formula, space group, system, functional, result
ordered ZrSe0.5S1.5, "C2/m, monoclinic", -, r2SCAN+rVV10, F_vib including zero-point energy at 50 K 37 meV atom⁻¹; F_vib including zero-point energy at 100 K 33 meV atom⁻¹; F_vib including zero-point energy at 200 K 17 meV atom⁻¹; F_vib including zero-point energy at 298 K -10 meV atom⁻¹; F_vib including zero-point energy at 600 K -133 meV atom⁻¹; F_vib including zero-point energy at 1000 K -356 meV atom⁻¹
NbRhIr2, "P4/mmm, tetragonal", -, r²SCAN, lowest zone-centre optic mode frequency (negative when imaginary) 136.1 cm⁻¹; phonon-limited basal-plane resistivity at 300 K 7.859 uOhm cm; phonon contribution to the c-axis resistivity at 300 K 8.328 uOhm cm; EPC constant λ 0.236; electron mean free path at 300 K 17.25 nm
stannite Cu2CdSiTe4, "I-42m, tetragonal", "neutral Si vacancy (V_Si), Si-rich growth conditions", r2SCAN+rVV10, formation energy before relaxation 2.20 eV
Ca2Zr7O16, R-3, -, r²SCAN, main component Vzz of the EFG tensor at Ca -1.17 ×10²¹ V/m²; calcium electric field gradient (EFG) asymmetry parameter 0.00; Ca quadrupolar coupling magnitude 1.16 MHz; highest NQR transition frequency for Ca 0.248 MHz